Computed values

monoclinic ordered W0.4Mo0.6SSe [Cm, no. 8], 2D slab, 2 layers; r2SCAN+D3(BJ); cleavage energy 0.47 J/m2
tetragonal GaMgPd2 [P4/mmm, no. 123]; r2SCAN+rVV10 (remark: doubtful); mean Fermi velocity 7.932 10⁵ m/s
monoclinic CrO6RuSr2 [C2/m, no. 12]; r2SCAN+U; quadrupole coupling size (Cr) 0.739 MHz; highest NQR line (Cr) 0.403 MHz; field gradient Vzz (Ru) -0.23 ×10²¹ V/m²; field gradient's asymmetry (Ru) 0.57; quadrupole coupling size (Ru) 2.58 MHz; highest NQR line (Ru) 0.732 MHz
Mg2PbZnTe4 [Pm], +0.5% uniaxial strain along [100]; r2SCAN+D3(BJ); computed smallest direct gap 1.794 eV
monoclinic CrO4Ti [C2/m, no. 12]; r2SCAN+U; shear modulus 71.7 GPa; Young's modulus 192 GPa; Poisson ratio 0.33; density 3.95 g/cm³; hydrostatic bulk modulus 193 GPa; universal anisotropy index 0.90
monoclinic B3Na2O8Sb [P21/c, no. 14]; r²SCAN; energy above hull 1 meV/atom; cohesive energy 5.57 eV/atom; density 3.53 g/cm³; formation energy with spin-orbit coupling -2.282 eV/atom
monoclinic BaO6Sr2U [Pc, no. 7]; r2SCAN shifted to the HSE06 gap + SOC; refractive index at 589 nm (at 50° from c) 1.93; refractive index at 589 nm (along b) 1.94; refractive index at 589 nm (at 14° from a) 1.96
rhombohedral As4S3Sc8 [R-3m, no. 166], spin-orbit: if heavy; r²SCAN; phonon-limited resistivity at 300 K along the best direction in r2SCAN, with any correction for spin-orbit coupling 41.72 μΩ cm; ratio of the highest to the lowest resistivity by direction in r2SCAN, with any correction for spin-orbit coupling 1.09; phonon-limited resistivity at 77 K by Ziman's formula in r2SCAN, with any correction for spin-orbit coupling 4.81 μΩ cm; rise of the phonon-limited resistivity with temperature at 300 K in r2SCAN, with any correction for spin-orbit coupling 0.385 % per K; Drude lifetime of the electrons at 300 K 13.6 fs; plasma energy in r2SCAN 2.85 eV